Q: What does r²SCAN give for the Y-Sn compound YSn3 (Cmcm)?
A: The electronic density of states N(EF) with SO coupling is 0.33 per eV per atom.

Q: What does r²SCAN give for CaHgP2O7 (P-1)?
A: The Hg 5d PDOS per atom integrated over occupied states is 9.9, the DOS-weighted average of E − E_VBM over occupied Hg 5d states is -4.53 eV, the P 3p PDOS per atom integrated over occupied states is 1.1, the DOS-weighted average of E − E_VBM over occupied P 3p states is -5.36 eV, the O 2p PDOS per atom integrated over occupied states is 5.1 and the DOS-weighted average of E − E_VBM over occupied O 2p states is -3.04 eV.

Task: estimate the r2SCAN+rVV10 shifted to the HSE06 gap result for UTeI (Pmmn).
Answer: refractive index extrapolated to infinite wavelength 2.55, ion-clamped dielectric constant 6.52, real refractive index (589 nm) 2.19, long-wavelength birefringence 0.275, birefringence (λ = 589 nm) 0.467 and energy at which direct absorption first reaches 1 per micrometre 1.49 eV

Task: estimate the r2SCAN+U result for cerium copper manganese oxide (CeCu3Mn4O12) (Im-3).
Answer: average QTAIM atomic volume of Ce 14.1 Å3, average QTAIM atomic volume of Cu 9.7 Å3, average QTAIM atomic volume of Mn 6.9 Å3 and average QTAIM atomic volume of O 10.5 Å3

Task: estimate the r2SCAN+rVV10 result for TaMo2Te6 (C2/m).
Answer: density of states at the Fermi energy 0.21 per eV per atom

Q: What does r2SCAN+rVV10 give for tetragonal AgAlSe2 (101) grown on triclinic Nb2Se9 (001)?
A: The work of separation per unit area is 0.193 J/m2, the shortest distance across the interface is 2.64 Å and the interfacial dipole shift is 0.0942 eV.

Q: What does r2SCAN+rVV10 give for potassium gadolinium phosphide (K3GdP2) (Ibam)?
A: The effective density of states in the valence band at 300 K is 4.2e+19 cm^-3, the ΔE to next VB (same spin) is 0.16 eV and the magnitude of the VBM offset between spin channels is 0.18 eV.

Task: estimate the r2SCAN with spin–orbit coupling result for holes in barium indium tantalum oxide (BaInTaO5) (C2/c).
Answer: Seebeck coefficient at 900 K and a carrier concentration of 1e+18 cm⁻³ 793 uV/K, Seebeck coefficient at 900 K and a carrier concentration of 1e+19 cm⁻³ 595 uV/K, Seebeck coefficient at 900 K and a carrier concentration of 1e+20 cm⁻³ 396 uV/K and Seebeck coefficient at 900 K and a carrier concentration of 1e+21 cm⁻³ 198 uV/K

Q: What does r²SCAN give for RhSbTe (P2_1/c)?
A: The color coordinate L* is 77, the CIELAB a* is 0.00, the b* coordinate in CIELAB colour space is -2 and the chroma C* is 2.

Q: What does r²SCAN give for the Sc-Mg-Au-Al compound Sc2MgAu4Al (R-3m)?
A: The shear elastic modulus is 28.5 GPa, the modulus of elasticity is 79.0 GPa, the Poisson's coefficient ν is 0.39, the mass density is 10.7 g/cc, the K is 116 GPa and the Ranganathan–Ostoja-Starzewski anisotropy index is 0.96.

Q: What does r2SCAN with spin–orbit coupling give for electron transport in CaGaO(BO3) (Ccc2)?
A: The Seebeck coefficient at 900 K and a carrier concentration of 1e+18 cm⁻³ is -552 uV/K, the Seebeck coefficient at 900 K and a carrier concentration of 1e+19 cm⁻³ is -355 uV/K and the Seebeck coefficient at 900 K and a carrier concentration of 1e+20 cm⁻³ is -170 uV/K.

Q: What does PET-OMAD-S+D3(BJ) (machine-learned potential) give for Mo3S3Se2Te (P3m1) (-0.8% axial strain in the [1-100] direction)?
A: The lowest optical phonon frequency at Γ (imaginary shown as negative) is 28.61 cm⁻¹.